Na4EuGe2S6 in C2 by r2SCAN => energy above the ground-state hull 0.0 meV per atom, atomisation energy per atom 3.73 eV atom⁻¹, mass density 3.26 g/cm³ [observed: Na4EuGe2S6 (monoclinic): density 3.23 g/cm³ (calculated from X-ray cell)]
Mg<sub>3</sub>MnS<sub>4</sub> in #13 by r2SCAN shifted to the HSE06 gap => refractive index n (λ → ∞) 2.30, clamped-ion dielectric permittivity ε(∞) 5.27, optical constant n at 589 nm 2.38, birefringence Δn at long wavelengths 0.004, Δn at 589 nm 0.005, Abbe's number 22
cubic SnP by r2SCAN => formation energy 0.00 eV atom⁻¹
YNi<sub>2</sub>Pt<sub>3</sub> in #191 by r2SCAN => C11 313 GPa, C12 147 GPa, C13 129 GPa, C33 332 GPa, C44 76.2 GPa
Y<sub>2</sub>ZnSi<sub>3</sub> in #44 by r2SCAN => cell volume per atom 19.1 Å^3/atom
Cu(BF4)F in Pnma by r2SCAN+U+rVV10 (remark: without LO-TO splitting) => ω<sub>max</sub>(Γ) 1109 cm^-1
Zn<sub>7</sub>Ni<sub>8</sub>PdO<sub>16</sub> in #166 by r2SCAN+U => maximum on-site magnetic moment 1.69 Bohr magnetons, μ_0M_s 0.08 T
Ca2Zn2Si3 in Cmcm by r2SCAN => average Ca Bader charge 1.34 e, average Zn Bader charge 0.03 e, average Si Bader charge -0.91 e
CdIn<sub>2</sub>Br<sub>2</sub>Cl<sub>2</sub> in #12 by r2SCAN+rVV10 => electron band mass 0.51 m0
C<sub>12</sub>H<sub>22</sub>Co<sub>5</sub>O<sub>14</sub> in #2 by r2SCAN+rVV10 => formation energy -0.72 eV atom⁻¹
Ba<sub>2</sub>Sr<sub>6</sub>IrPt in #225 by r2SCAN => real relative permittivity (n² − k²) at 633 nm -0.03, imaginary permittivity ε″ at 633 nm 12
Pt<sub>3</sub>Ni<sub>2</sub>CuAl<sub>6</sub> in #65, neutral aluminum monovacancy (next to 6 Al, 4 Ni and 4 Pt), 24-site supercell by PBEsol => D(E) averaged from about 0.4 eV below to about 0.4 eV above E<sub>F</sub> 0.380 states/eV per atom
Mg4Hg3Sn in P4/mmm, (110) surface by r2SCAN => surface energy per unit area 0.56 J/m^2
CaLa2P2 in P4/mbm by r2SCAN+rVV10 => imaginary dielectric function ε<sub>2</sub> (interband only) at 0.5 eV 9.0, imaginary dielectric function ε<sub>2</sub> (interband only) at 0.75 eV 16, imaginary dielectric function ε<sub>2</sub> (interband only) at 1 eV 15, imaginary dielectric function ε<sub>2</sub> (interband only) at 1.25 eV 14, imaginary dielectric function ε<sub>2</sub> (interband only) at 1.5 eV 7.7, imaginary dielectric function ε<sub>2</sub> (interband only) at 2 eV 8.3
LaPdAs in P-6m2 by r2SCAN => lightness (L*) 74, color coordinate a* 6, CIELAB b* (+ yellow, − blue) 2, C* 6
MgZrIrCu in #216 by r2SCAN => bare plasma frequency ω<sub>pl</sub> 4.69 eV, Fermi-surface rms average of v<sub>F</sub> 4.64 ×10⁵ m/s, interconnect figure of merit ρλ 11.7 ×10⁻¹⁶ Ω m²
CsK<sub>2</sub>Bi in #225 by DD-RSH-CAM => calculated direct gap E<sub>g</sub>,dir 0.869 eV
Ba2Sr3Ca4 in C2/m by r2SCAN => occupation n_5p per Ba atom 6.0, occupied Ba 5p band center relative to the Fermi level -14.58 eV
RuRh7As4 in P-43m, (111) surface, slab: large by BEEF-vdW, on RPBE's structures => energy of adsorption E<sub>ad</sub> of hydrogen at the BEEF-vdW level -0.25 eV, energy of adsorption E<sub>ad</sub> of sulfur at the BEEF-vdW level -0.99 eV, BEEF-vdW adsorption energy difference (H minus S) 0.73 eV
La<sub>3</sub>YNi<sub>8</sub> in #8, neutral nickel monovacancy (site 1 of 4), 36-site supercell by BEEF-vdW => D(E) averaged from about 0.4 eV below to about 0.4 eV above E<sub>F</sub> 0.715 states/eV per atom
In<sub>11</sub>Se<sub>16</sub> in #115 by r2SCAN+rVV10 => bare plasma frequency ω<sub>pl</sub> 1.98 eV, Fermi-surface rms average of v<sub>F</sub> 5.30 ×10⁵ m/s, interconnect figure of merit ρλ 69.4 ×10⁻¹⁶ Ω m², smallest intraband plasma frequency 1.76 eV, Drude plasma energy (maximum over directions) 2.09 eV, ρλ along the most favorable axis 65.1 ×10⁻¹⁶ Ω m²
CuGeSiP3 in Cm by r2SCAN => modulus of elasticity in shear 60.5 GPa, E-modulus 150 GPa, Poisson's ratio 0.24, mass density 3.85 g/cm³, bulk modulus −V(∂P/∂V) 97.7 GPa, Ranganathan–Ostoja-Starzewski anisotropy index 0.52
Cmce Bi2TeO6(010) on Cmc21 Rb2S3(010) by r2SCAN+rVV10 => W<sub>sep</sub> 0.784 J/m^2, shortest distance across the interface 2.69 Å, interface dipole 2.40 eV
CoNi2Rh in I-4m2 by r2SCAN => σ<sub>abs</sub>/V for a small spherical nanoparticle in water at λ = 400–700 nm 11 μm²/μm³, σ<sub>abs</sub>/V for a small spherical nanoparticle in water at λ = 700–1350 nm 3.3 μm²/μm³
Ba<sub>2</sub>AcNbO<sub>6</sub> in #148 by r2SCAN => EFG tensor eigenvalue V<sub>zz</sub> for Nb 0.39 ×10²¹ V/m², η of the EFG at Nb 0.00, Nb quadrupolar coupling magnitude 3.03 MHz, maximum niobium nuclear quadrupole resonance (NQR) frequency 0.504 MHz, EFG tensor eigenvalue V<sub>zz</sub> for O -1.52 ×10²¹ V/m², η of the EFG at O 0.86
Er2FeSi2 in C2/m by r2SCAN => optical reflectivity R at 450 nm 43 %, optical reflectivity R at 550 nm 46 %, optical reflectivity R at 633 nm 50 %, optical reflectivity R at 650 nm 50 %
PdSe in #194 by r2SCAN => real relative permittivity (n² − k²) at 633 nm -15, imaginary permittivity ε″ at 633 nm 12
Co<sub>13</sub>Pt<sub>3</sub> in #187, gap: HSE06, wavelength: 365, period: 100, width: 30, height: 150 by PBEsol, with independent particles => n<sub>film</sub>(365 nm) 1.62, 365 nm k value of the film 3.44
CeEuCr2O6 in Imm2 by r2SCAN+U => site-projected magnetic moment of Ce 0.63 Bohr magnetons, site-projected magnetic moment of Eu 6.23 Bohr magnetons
ordered Zn<sub>0.25</sub>Hg<sub>0.75</sub>Se in #38 by r2SCAN => formation energy -0.34 eV atom⁻¹
Ca<sub>2</sub>AgAu in #26 by r2SCAN => imaginary dielectric function ε<sub>2</sub> (interband only) at 3 eV 4.3, imaginary dielectric function ε<sub>2</sub> (interband only) at 5 eV 3.9
Pd<sub>5</sub>Ga<sub>3</sub> in #65 by r2SCAN => σ<sub>abs</sub>/V for a small spherical nanoparticle in water at λ = 400–700 nm 18 μm²/μm³, σ<sub>abs</sub>/V for a small spherical nanoparticle in water at λ = 700–1350 nm 4.9 μm²/μm³